DFT results

crystal  space group  case  functional  result
Bi₂Cd₂Se₅  P3̄m1, #164  -  rev-vdW-DF2  E_f -0.44 eV atom⁻¹
HfN₃Zr₂  I4/mmm, #139  -  PET-OMAD-S (machine-learned potential)  bulk modulus B0 254 GPa
NbO₆TmYb₂  P2₁/c, #14  -  GGA-PBE  crystal density 8.93 g/cm³; energy above the lowest-energy combination of other phases -9 meV/atom
ScZrSi2  Amm2  -  PBEsol with the coupling to phonons  γ 4.38 mJ/(mol K²)
CNZr₂  P4/mmm, #123  SL with (m, n) = (1, 1)  r²SCAN  phonon-limited basal-plane resistivity at 300 K 15.44 μΩ-cm; phonon-induced electrical resistivity in the c direction at 300 K 13.15 μΩ-cm; electron-phonon interaction constant lambda 0.497; electron mean free path at 300 K 8.510 nm
H₆SrV₂  P6/mmm, #191  -  r²SCAN  highest Γ-point phonon frequency without LO–TO splitting 1506 cm^-1; frequency of the lowest-lying optical mode 135 cm^-1; ν(H) for oscillation in unison with its own images 1188 cm^-1
Ag2HgSiTe4  Pmn21  -  r2SCAN+rVV10  crystal density 6.41 g/cm³; energy above the lowest-energy combination of other phases 8 meV/atom; atomization energy per atom 2.84 eV atom⁻¹
Ba₂Cu₃P₄  Ibam, #72  -  PBEsol, at 300 K with vibrations  atomic volume at 300 K with phonon contributions (PBEsol) 19.40 Å³ per atom
BCa₂N  C2/m, #12  -  r2SCAN+rVV10  crystal density 2.22 g/cm³; energy above the lowest-energy combination of other phases 18 meV/atom; atomization energy per atom 4.73 eV atom⁻¹; DOS at the Fermi level 0.29 per eV per atom
Au₄Ga₄K  I422, #97  -  r²SCAN  E_f -0.34 eV atom⁻¹
Rb2Mo7O22  P1  -  r²SCAN  V/N 17.3 Å³ per atom
delafossite Ag₃O₆SbZn₂  -  -  r2SCAN+rVV10  crystal density 7.22 g/cm³; energy above the lowest-energy combination of other phases -51 meV/atom; atomization energy per atom 3.89 eV atom⁻¹